r2SCAN run on RaRhF₅ (No. 71) finished: hole effective mass along the a axis = 6.2 mₑ, hole effective mass along [010] = 14 mₑ, c-axis hole mass mh,c = 20 mₑ
r2SCAN run on Cd₂Ti₃O₈ (No. 12) finished: effective mass of holes normal to the (100) plane = 1.7 mₑ, hole effective mass along [010] = 1.8 mₑ, c-axis hole mass mh,c = 3.0 mₑ
r2SCAN run on Al₃RhS₆ (No. 148) finished: effective mass of holes in the a–b plane = 2.5 mₑ, c-axis hole mass mh,c = 3.5 mₑ
r2SCAN run on LiNpSeS (No. 160) finished: effective mass of holes in the a–b plane = 0.68 mₑ, c-axis hole mass mh,c = 2.5 mₑ
r2SCAN run on SrMg₃₀ZnO₃₂ (No. 123) finished: c-axis hole mass mh,c = 0.63 mₑ
r²SCAN+rVV10 run on C₂₄H₈O₆ (No. 14) finished: hole mass along an axis tilted 11° from [101] = 3.2 mₑ, hole effective mass along [010] = 5.3 mₑ, effective hole mass along a direction 25° from the a axis = 14 mₑ
r²SCAN+U run on CrZrSnO₆ (No. 102) finished: effective mass of holes in the a–b plane = 5.8 mₑ, c-axis hole mass mh,c = 6.2 mₑ
r²SCAN+U+rVV10 run on KFe2PdBr8 (Cm) finished: effective hole mass along a direction 3° from the a axis = 2.6 mₑ, hole effective mass along [010] = 2.9 mₑ, m* of holes at 3° from the normal to (001) = 5.7 mₑ